DFT results

DFT (PBEsol) gives HfNbO4 (space group P-4m2) a unit cell volume (6 atoms) of 63.22 Å³ and a volume per atom of 10.54 Å³.
DFT (r2SCAN) gives Sc2Mg3Zr (space group P4/mmm) a cell volume (Z = 1) of 136.6 Å³.
DFT (PBEsol) gives La4PdPSeS (space group P2/m) a conventional cell volume of 211.3 Å³ and a number of formula units Z of 1.
DFT (LDA) predicts that WVS4 (space group P-6m2) (remark: doubtful) has a cell volume of 99.23 Å³ and a number of formula units Z of 1.